In-Fe-Rh-Al compound InFeRh4Al2 (No. 123) | DFT (LDA) (remark: not the ground state) | magnetic moment per formula unit: 4.04 μB
Ti-V-Al compound Ti2VAl (No. 225) | DFT-r2SCAN | magnetic moment per formula unit: 1.77 μB
AlF3 (Fd-3m) | DFT-r2SCAN | magnetic moment per formula unit: 0.00 μB
manganese copper germanide (MnCu14Ge) (No. 123) | DFT (LDA) (remark: another spin order may be lower) | magnetic moment per formula unit: 3.98 μB
potassium thallium uranium selenide (K3TlU2Se6) (No. 12) | r²SCAN+rVV10 | magnetic moment per formula unit: 4.00 μB
PbYBi3Si3O13 (No. 173) | DFT-r2SCAN | magnetic moment per formula unit: 0.00 μB
rubidium lithium zinc telluride (RbLiZnTe2) (No. 119) | r²SCAN+rVV10 | magnetic moment per formula unit: 0.00 μB
LaSb3Te7Se2 (No. 20) | DFT-r2SCAN | magnetic moment per formula unit: 0.00 μB